Simulation summary

[r²SCAN] Rh₂HfGa in #139: reflectivity (450 nm) = 47 %, reflectivity (550 nm) = 45 %, reflectivity (633 nm) = 49 %, reflectivity (650 nm) = 51 %
[r²SCAN] Sr₂In₃Sn₂ in #12: reflectivity (450 nm) = 63 %, reflectivity (550 nm) = 60 %, reflectivity (633 nm) = 59 %, reflectivity (650 nm) = 58 %
[r²SCAN] Ru2SiB2 in I4/mmm: reflectivity (450 nm) = 46 %, reflectivity (550 nm) = 44 %, reflectivity (633 nm) = 42 %, reflectivity (650 nm) = 42 %
[r²SCAN] U₂PH₂S in #164: reflectivity (450 nm) = 36 %, reflectivity (550 nm) = 31 %, reflectivity (633 nm) = 24 %, reflectivity (650 nm) = 25 %
[r²SCAN] Pd₂PtAl₂ in #36: reflectivity (450 nm) = 51 %, reflectivity (550 nm) = 54 %, reflectivity (633 nm) = 58 %, reflectivity (650 nm) = 59 %
[r²SCAN] YSc₂HfRh₄ in #166: reflectivity (450 nm) = 33 %, reflectivity (550 nm) = 40 %, reflectivity (633 nm) = 51 %, reflectivity (650 nm) = 51 %
[r²SCAN] ScAlSi in #189: reflectivity (450 nm) = 54 %, reflectivity (550 nm) = 56 %, reflectivity (633 nm) = 57 %, reflectivity (650 nm) = 56 %
[r²SCAN] TiV₃B₄ in #25: reflectivity (450 nm) = 48 %, reflectivity (550 nm) = 48 %, reflectivity (633 nm) = 52 %, reflectivity (650 nm) = 53 %
[r²SCAN] Sc₂TaIr₅B₂ in #127: reflectivity (450 nm) = 51 %, reflectivity (550 nm) = 52 %, reflectivity (633 nm) = 52 %, reflectivity (650 nm) = 51 %
[r²SCAN] Hf2ZrInB in P4/mmm: reflectivity (450 nm) = 58 %, reflectivity (550 nm) = 47 %, reflectivity (633 nm) = 48 %, reflectivity (650 nm) = 48 %
[r²SCAN] LaTiPt2Al in I-4m2: reflectivity (450 nm) = 53 %, reflectivity (550 nm) = 53 %, reflectivity (633 nm) = 53 %, reflectivity (650 nm) = 52 %
[r²SCAN] NiIr₂Zn₈ in #71: reflectivity (450 nm) = 51 %, reflectivity (550 nm) = 57 %, reflectivity (633 nm) = 59 %, reflectivity (650 nm) = 60 %
[r²SCAN] CaLaPdGa in #216: reflectivity (450 nm) = 52 %, reflectivity (550 nm) = 52 %, reflectivity (633 nm) = 42 %, reflectivity (650 nm) = 42 %
[r²SCAN] La₅In₄Sn in #123: reflectivity (450 nm) = 59 %, reflectivity (550 nm) = 61 %, reflectivity (633 nm) = 59 %, reflectivity (650 nm) = 58 %
[r²SCAN] Sc₂Mg₃Ga₃ in #6: reflectivity (450 nm) = 58 %, reflectivity (550 nm) = 57 %, reflectivity (633 nm) = 58 %, reflectivity (650 nm) = 58 %